Computed values

Compound  Symmetry  System  Method  Remark  Result
rhombohedral Au2SnSb  R-3m, #166  -0.75% (11-20) biaxial strain  PBEsol  -  electronic DOS in a window of about ±0.2 eV centered on the Fermi energy 0.460 states/eV per atom; mean Fermi speed 10.30 10⁵ m/s; total energy per atom referenced to zero strain 0.847 meV/atom; mean biaxial stress (tension positive) -0.839 GPa
tetragonal Cr3MnAl2  P4mm, #99  -  HSE06  -  mean atomic volume 12 Å^3/atom
monoclinic Mn2VI6  C2/m, #12  -  r²SCAN+U+rVV10  -  calculated E_g^dir 2.58 eV; calculated E_gap with SO coupling 2.49 eV
tetragonal Rh5ZnAl4  P4/mmm, #123  -  r2SCAN  -  CIELAB lightness 75; CIELAB a* 1; colour coordinate b* 1; C* (CIELAB color) 2
tetragonal NiAl5  I4/mcm, #140  -  r2SCAN  -  enthalpy of formation -0.2 eV atom⁻¹
cubic CdScPdNi  P-43m, #215  -  PET-OMat-S (machine-learned potential)  -  mean atomic volume 17 Å^3/atom
tetragonal MgAl2Te4  I-4, #82  -  PBEsol  -  static ε_r 10
P-6m2 NbN(10-10) on Cmc21 BaZnF4(010)  -  -  r²SCAN+rVV10  -  minimum atom–atom distance between film and substrate 2.43 Å; interfacial dipole energy 0.96 eV
cubic ZrOS  -  V_S center, in the growth limit that most favours this defect  r²SCAN with HSE06 band edges  further charges may be stable  formation energy for E_F in the middle of the band gap 0.97 eV
rhombohedral La2TiCo16  R3m, #160  -  r2SCAN  -  maximum ρλ over the transport axes 28.6 ×10⁻¹⁶ Ω m²; spin polarisation of the current 77 %
HfO2 with a largely disordered Cd3Hf overlayer, with 4.5 interfacial O atoms per nm²  -  -  r²SCAN with HSE06 band edges  a learned potential made the glass; doubtful  p-SBH 3.899 eV
antiperovskite Ca3BiN  Pm-3m  Nd on Ca's site, in the growth that favours it most  r²SCAN with HSE06 band edges  -  E_f(q = +1, E_F = E_VBM) -0.72 eV; E_f(q = 0, E_F = E_VBM) 0.33 eV
rhombohedral Na6PdSn2  R-3m, #166  (0001)-oriented surface  r2SCAN  -  WF 2.7 eV
tetragonal LaRu4Ge6  I-42m, #121  -  r2SCAN  -  CIELAB lightness 75; CIELAB a* -3; colour coordinate b* -2; C* (CIELAB color) 3
monoclinic TeSe3O8  Pm, #6  -1% axial strain in the [010] direction  HSE06+BSE  -  exciton binding energy (lowest direct state) 0.637 eV; spectral position of the lowest-energy bright exciton 4.161 eV; photon energy at which the absorption coefficient reaches 10 μm⁻¹ 4.008 eV; reflectance R at λ = 589 nm 15.68 %; n at 589 nm 2.311
AgInZrTe3  P21/m  -  r²SCAN+rVV10  -  modulus of rigidity 17.0 GPa; Young modulus 43.4 GPa; transverse contraction ratio 0.28; ρ_calc 6.62 g/cm^3; K 31.9 GPa; A_U 1.7